Calculated properties

At the DFT (r2SCAN) level, ternary skutterudite Rh$_{2}$Ge$_{3}$Se$_{3}$ shows a total spin moment per formula unit of 0.00 μB.
According to hybrid DFT (HSE06), Ba4BN3H2 [R-3m] has a total spin moment per formula unit of 0.00 μB.
At the DFT (r2SCAN) level, YTaN [Pmmn, #59] shows a net moment m per formula unit of 0.00 μB.
According to DFT (r2SCAN), Cr$_{2}$NiPd$_{6}$ [Fmmm, #69] has a total spin moment of 0.00 μB/formula unit.
According to DFT (r2SCAN), Ba$_{6}$Cd$_{2}$Zn [Fmmm, #69] has a magnetic moment of 0.00 μB per formula unit.
At the DFT (r2SCAN) level, CrCo$_{3}$ [I4/mmm, #139] shows a net moment m per formula unit of 1.3 μB.
At the r2SCAN+rVV10 level, Ga4SnSb2Se [I-42m] shows a total spin moment of 0.00 μB/formula unit.
At the r2SCAN+U level, Na3Ag3MnCl8 [R-3m] shows a net moment of 0.00 μB/formula unit.
At the DFT (r2SCAN) level, TlBiSnS$_{4}$ [Pmma, #51] shows a total spin moment per formula unit of 0.00 μB.
According to DFT-PBE, SrMn$_{9}$P$_{5}$ [P6$_{3}$/mmc, #194] (remark: another spin order may be lower) has a total spin moment per formula unit of 8.5 μB.
According to r2SCAN+U, MgV$_{2}$O$_{5}$ [Cmcm, #63] has a total magnetic moment per formula unit of 0.00 μB.
At the DFT (r2SCAN) level, LuNb$_{2}$B$_{4}$ [Immm, #71] shows a total magnetic moment of 0.00 μB/formula unit.
At the r2SCAN+rVV10 level, Lu$_{2}$OsCl$_{2}$ [R$\bar{3}$m, #166] shows a magnetic moment of 0.67 μB per formula unit.
At the DFT (r2SCAN) level, WCo5 [P-62m] shows a total magnetic moment of 6.43 μB/formula unit.
According to DFT (LDA), FeCo$_{4}$Ni$_{7}$ [P$\bar{1}$, #2] has a total spin moment of 13.44 μB per formula unit.
According to r2SCAN+rVV10, Cr2GeC MAX phase [P63/mmc] has a magnetic moment per formula unit of 0.49 μB.
According to DFT (r2SCAN), Cu$_{3}$PS$_{4}$ (copper(I) tetrathiophosphate) [P6$_{3}$mc, #186] has a net moment per formula unit of 0.00 μB.
According to HSE12, MgCr$_{3}$VTe$_{8}$ [R3m, #160] (remark: another spin order may be lower) has a magnetic moment of 9.50 μB per formula unit.
At the HISS level, CoZn [Pmmn] (remark: doubtful: it relaxed to a cell whose proportions differ from the given one's by over 8%; another spin order may be lower) shows a total magnetic moment per formula unit of 1.80 μB.
According to HSEsol, Hf$_{3}$Mn$_{3}$Ru$_{4}$Ir$_{2}$ [P4/mmm, #123] (remark: another spin order may be lower) has a magnetic moment per formula unit of 12.00 μB.
At the DFT (r2SCAN) level, AgAl3As2Se2 [P-4m2] shows a magnetic moment of 0.00 μB/formula unit.
According to DFT-PBEsol, Fe2GaAl [Fm-3m] has a net moment per formula unit of 1.33 μB.
At the hybrid DFT (HSE06) level, Be$_{3}$(SO$_{4}$)$_{2}$Cl$_{2}$ [I$\bar{4}$, #82] shows a net moment of 0.00 μB/formula unit.
According to DFT (r2SCAN), NaZnF$_{3}$ (sodium trifluorozincate) [Pnma, #62] has a magnetic moment of 0.00 μB per formula unit.